Calculated properties

## In(NH3)(NH2)F2 (space group P21/c)
r²SCAN+rVV10 results
elastic stiffness constant C<sub>46</sub>: 3.6 GPa

## La6As5 (space group C2/m)
r²SCAN+rVV10 results
elastic stiffness constant C<sub>46</sub>: 15.8 GPa

## C<sub>8</sub>H<sub>9</sub>N<sub>3</sub>O (space group No. 2)
r²SCAN+rVV10 results
elastic stiffness constant C<sub>24</sub>: -3.3 GPa
elastic stiffness constant C<sub>25</sub>: 0.5 GPa
elastic stiffness constant C<sub>26</sub>: 5.3 GPa
elastic stiffness constant C<sub>34</sub>: -1.0 GPa
elastic stiffness constant C<sub>35</sub>: 1.4 GPa
elastic stiffness constant C<sub>36</sub>: 1.7 GPa

## Bi<sub>2</sub>ZnMnO<sub>6</sub> (space group No. 146)
r²SCAN+U results
elastic stiffness constant C<sub>15</sub>: 12.1 GPa

## Ga<sub>4</sub>SnSe<sub>7</sub> (space group No. 7)
r²SCAN+rVV10 and r²SCAN results
elastic stiffness constant C<sub>11</sub>: 79.8 GPa
elastic stiffness constant C<sub>12</sub>: 18.7 GPa
elastic stiffness constant C<sub>13</sub>: 12.6 GPa
elastic stiffness constant C<sub>22</sub>: 59.8 GPa
elastic stiffness constant C<sub>23</sub>: 14.6 GPa
elastic stiffness constant C<sub>33</sub>: 65.4 GPa

## Y<sub>3</sub>ZrAg<sub>2</sub> (space group No. 123)
r2SCAN meta-GGA results
elastic stiffness constant C<sub>11</sub>: 98.9 GPa
elastic stiffness constant C<sub>12</sub>: 47.0 GPa
elastic stiffness constant C<sub>13</sub>: 49.1 GPa
elastic stiffness constant C<sub>33</sub>: 97.1 GPa
elastic stiffness constant C<sub>44</sub>: 37.8 GPa
elastic stiffness constant C<sub>66</sub>: 29.3 GPa

## MnGa<sub>2</sub>TeSe<sub>3</sub> (space group No. 1)
r²SCAN+rVV10 results
elastic stiffness constant C<sub>44</sub>: 30.7 GPa
elastic stiffness constant C<sub>55</sub>: 31.3 GPa
elastic stiffness constant C<sub>66</sub>: 25.9 GPa
elastic stiffness constant C<sub>14</sub>: 1.4 GPa
elastic stiffness constant C<sub>15</sub>: -3.5 GPa
elastic stiffness constant C<sub>16</sub>: 4.2 GPa

## Ba2MgAl2Sb4 (space group C2/m)
r²SCAN+rVV10 results
elastic stiffness constant C<sub>44</sub>: 22.5 GPa
elastic stiffness constant C<sub>55</sub>: 22.9 GPa
elastic stiffness constant C<sub>66</sub>: 17.6 GPa
elastic stiffness constant C<sub>15</sub>: -1.9 GPa
elastic stiffness constant C<sub>25</sub>: 0.8 GPa
elastic stiffness constant C<sub>35</sub>: 1.8 GPa

## HfCuAuIn (space group No. 216)
r2SCAN meta-GGA results
elastic stiffness constant C<sub>11</sub>: 159 GPa
elastic stiffness constant C<sub>12</sub>: 132 GPa
elastic stiffness constant C<sub>44</sub>: 64.4 GPa

## (VO)3(AsO4)2·2H2O (space group P-1)
r²SCAN+U results
elastic stiffness constant C<sub>24</sub>: -19.7 GPa
elastic stiffness constant C<sub>25</sub>: -2.6 GPa
elastic stiffness constant C<sub>26</sub>: -5.8 GPa
elastic stiffness constant C<sub>34</sub>: -21.0 GPa
elastic stiffness constant C<sub>35</sub>: -9.0 GPa
elastic stiffness constant C<sub>36</sub>: 8.0 GPa

## KTi(SO4)2·H2O (space group P21/m)
r²SCAN+U results
elastic stiffness constant C<sub>44</sub>: 21.5 GPa
elastic stiffness constant C<sub>55</sub>: 20.5 GPa
elastic stiffness constant C<sub>66</sub>: 24.9 GPa
elastic stiffness constant C<sub>15</sub>: -2.7 GPa
elastic stiffness constant C<sub>25</sub>: 6.9 GPa
elastic stiffness constant C<sub>35</sub>: 3.5 GPa

## Li2SrTa2O7 (space group Cmcm)
r2SCAN meta-GGA results
elastic stiffness constant C<sub>44</sub>: 141 GPa
elastic stiffness constant C<sub>55</sub>: 84.8 GPa
elastic stiffness constant C<sub>66</sub>: 86.7 GPa

## LaGaSe<sub>2</sub> (space group No. 8)
r²SCAN+rVV10 and r²SCAN results
elastic stiffness constant C<sub>44</sub>: 39.9 GPa
elastic stiffness constant C<sub>55</sub>: 35.9 GPa
elastic stiffness constant C<sub>66</sub>: 51.7 GPa
elastic stiffness constant C<sub>15</sub>: 0.7 GPa
elastic stiffness constant C<sub>25</sub>: 0.9 GPa
elastic stiffness constant C<sub>35</sub>: -1.4 GPa

## Bi<sub>3</sub>InSn<sub>2</sub>Se<sub>8</sub> (space group No. 12)
r²SCAN+rVV10 results
elastic stiffness constant C<sub>11</sub>: 52.8 GPa
elastic stiffness constant C<sub>12</sub>: 32.6 GPa
elastic stiffness constant C<sub>13</sub>: 21.4 GPa
elastic stiffness constant C<sub>22</sub>: 86.6 GPa
elastic stiffness constant C<sub>23</sub>: 23.3 GPa
elastic stiffness constant C<sub>33</sub>: 47.9 GPa

## LaTm<sub>3</sub>S<sub>6</sub> (space group No. 11)
r2SCAN meta-GGA results
elastic stiffness constant C<sub>11</sub>: 131 GPa
elastic stiffness constant C<sub>12</sub>: 40.2 GPa
elastic stiffness constant C<sub>13</sub>: 56.8 GPa
elastic stiffness constant C<sub>22</sub>: 139 GPa
elastic stiffness constant C<sub>23</sub>: 55.3 GPa
elastic stiffness constant C<sub>33</sub>: 142 GPa

## LaBi<sub>3</sub>Ti<sub>3</sub>O<sub>12</sub> (space group No. 7)
r2SCAN meta-GGA results
elastic stiffness constant C<sub>11</sub>: 132 GPa
elastic stiffness constant C<sub>12</sub>: 67.7 GPa
elastic stiffness constant C<sub>13</sub>: 54.1 GPa
elastic stiffness constant C<sub>22</sub>: 213 GPa
elastic stiffness constant C<sub>23</sub>: 25.7 GPa
elastic stiffness constant C<sub>33</sub>: 188 GPa

## Ba<sub>2</sub>Ru<sub>7</sub>O<sub>18</sub> (space group No. 2)
r2SCAN meta-GGA results
elastic stiffness constant C<sub>11</sub>: 240 GPa
elastic stiffness constant C<sub>12</sub>: 88.1 GPa
elastic stiffness constant C<sub>13</sub>: 86.6 GPa
elastic stiffness constant C<sub>22</sub>: 261 GPa
elastic stiffness constant C<sub>23</sub>: 95.4 GPa
elastic stiffness constant C<sub>33</sub>: 188 GPa

## Y2RuPt3Si4 (space group P-4m2)
r2SCAN meta-GGA results
elastic stiffness constant C<sub>11</sub>: 276 GPa
elastic stiffness constant C<sub>12</sub>: 115 GPa
elastic stiffness constant C<sub>13</sub>: 132 GPa
elastic stiffness constant C<sub>33</sub>: 261 GPa
elastic stiffness constant C<sub>44</sub>: 78.0 GPa
elastic stiffness constant C<sub>66</sub>: 88.0 GPa

## Co2Ta9S6 (space group P-62m)
r2SCAN meta-GGA results
elastic stiffness constant C<sub>11</sub>: 204 GPa
elastic stiffness constant C<sub>12</sub>: 96.4 GPa
elastic stiffness constant C<sub>13</sub>: 100 GPa
elastic stiffness constant C<sub>33</sub>: 238 GPa
elastic stiffness constant C<sub>44</sub>: 74.7 GPa

## Hf<sub>3</sub>Ni<sub>4</sub>Ge<sub>4</sub> (space group No. 71)
r2SCAN meta-GGA results
elastic stiffness constant C<sub>44</sub>: 92.8 GPa
elastic stiffness constant C<sub>55</sub>: 85.9 GPa
elastic stiffness constant C<sub>66</sub>: 117 GPa

## MgMn<sub>2</sub>Sb<sub>4</sub>O<sub>12</sub> (space group No. 1)
r²SCAN+U results
elastic stiffness constant C<sub>24</sub>: -0.3 GPa
elastic stiffness constant C<sub>25</sub>: -15.8 GPa
elastic stiffness constant C<sub>26</sub>: 13.8 GPa
elastic stiffness constant C<sub>34</sub>: -3.1 GPa
elastic stiffness constant C<sub>35</sub>: -48.8 GPa
elastic stiffness constant C<sub>36</sub>: 3.9 GPa

## Cu<sub>2</sub>Mn<sub>3</sub>Sn(PO<sub>4</sub>)<sub>6</sub> (space group No. 1)
r²SCAN+U results
elastic stiffness constant C<sub>45</sub>: 8.1 GPa
elastic stiffness constant C<sub>46</sub>: 1.7 GPa
elastic stiffness constant C<sub>56</sub>: -11.2 GPa

## ThNiAl (space group No. 189)
r2SCAN meta-GGA results
elastic stiffness constant C<sub>11</sub>: 159 GPa
elastic stiffness constant C<sub>12</sub>: 55.7 GPa
elastic stiffness constant C<sub>13</sub>: 97.5 GPa
elastic stiffness constant C<sub>33</sub>: 182 GPa
elastic stiffness constant C<sub>44</sub>: 62.0 GPa

## CsSbBrF3 (space group P-1)
r2SCAN meta-GGA results
elastic stiffness constant C<sub>24</sub>: 0.3 GPa
elastic stiffness constant C<sub>25</sub>: -0.5 GPa
elastic stiffness constant C<sub>26</sub>: 0.3 GPa
elastic stiffness constant C<sub>34</sub>: -1.8 GPa
elastic stiffness constant C<sub>35</sub>: -0.8 GPa
elastic stiffness constant C<sub>36</sub>: -1.0 GPa